Tl3Cd2NpSe6 (C2/m) was studied in r²SCAN+rVV10, where its cell volume (Z = 2) equals 648.0 Å³.

double perovskite Ba₂ScNbO₆ (Fm3̄m, no. 225) was studied in SCAN+rVV10, where its cell volume equals 554.8 Å³ and its number of formula units Z equals 4.

Within r2SCAN, Ca₁₃Al₁₄ (C2/m, no. 12) is found to have a cell volume of 1394 Å³ and a number of formula units Z of 2.

Within r²SCAN+U, CrVO₃ (R3c, no. 161) is found to have a cell volume (hexagonal axes, 30 atoms) of 297.6 Å³.

Within HSE06, lutetium polonide (LuPo) (Fm3̄m, no. 225) is found to have a cell volume (Z = 4) of 242.4 Å³.

monogermane (GeH₄) (Pmma, no. 51) was studied in rev-vdW-DF2, where its cell volume equals 134.7 Å³ and its number of atoms in the cell equals 10.

Pt₂Cu (I4/mmm, no. 139) was studied in EAM (force field), where its cell volume (6 atoms) equals 81.45 Å³.

In₄As₃Sb (R3m, no. 160) was studied in PBEsol, where its cell volume (hexagonal axes) equals 714.2 Å³ and its number of formula units Z equals 3.

KLiAu₂S₂ (Amm2, no. 38) was studied in r²SCAN+D3(BJ)-ATM, where its cell volume (12 atoms) equals 287.6 Å³ and its volume per atom equals 23.97 Å³.

Within r²SCAN+U+rVV10, Cu₇RuV₈O₃₂ (P1, no. 1) is found to have a cell volume (Z = 1) of 509.3 Å³.

Within PBEsol, HgIn₂Te₄ (Fmm2, no. 42) is found to have a cell volume (Z = 4) of 958.5 Å³.

WCo₂Rh (Amm2, no. 38) was studied in r2SCAN, where its cell volume equals 201.0 Å³ and its number of formula units Z equals 4.

Within r²SCAN+rVV10, Rb3CuO2 (P42/mnm) is found to have a cell volume (12 atoms) of 279.4 Å³.

Within PBE+U, ferrous aluminate (FeAl₂O₄) (I4₁/amd, no. 141) is found to have a cell volume (Z = 4) of 280.6 Å³.

MgBeSe2 (I-42d) was studied in r2SCAN, where its cell volume equals 341.4 Å³, its number of formula units Z equals 4 and its volume per atom equals 21.34 Å³.

Within MACE-MPA-0 (machine-learned potential), Hf₃Pd₅ (P4/mmm, no. 123) is found to have a cell volume of 141.3 Å³ and a number of atoms in the cell of 8.

MnP-type PtGe (Pnma) was studied in PBE, where its cell volume equals 136.2 Å³ and its number of atoms in the cell equals 8.

Within r2SCAN, CuHgF₇ (P1̄, no. 2) is found to have a cell volume of 263.7 Å³ and a number of formula units Z of 2.

Within PBEsol, HfTa2VC3 (R3m) is found to have a cell volume (hexagonal axes) of 250.2 Å³ and a number of atoms in the cell of 21.

Within r2SCAN, AgInTe2 (R-3m) is found to have a cell volume (hexagonal axes, Z = 3) of 326.5 Å³ and a volume per atom of 27.21 Å³.

Within PET-MAD-S 1.6 (machine-learned potential), In3Se3S (R-3m) is found to have a cell volume (hexagonal axes) of 1124 Å³ and a number of atoms in the cell of 42.

Within SevenNet-0 (machine-learned potential), MgGaAlO4 (Imma) is found to have a cell volume (28 atoms) of 287.0 Å³ and a volume per atom of 10.25 Å³.

SrPbCr₂O₈ (I4̄m2, no. 119) was studied in r2SCAN, where its cell volume (24 atoms) equals 372.8 Å³.

Ca₂Pt₄Al₃ (Cmce, no. 64) was studied in r2SCAN, where its cell volume (Z = 4) equals 640.8 Å³ and its volume per atom equals 17.80 Å³.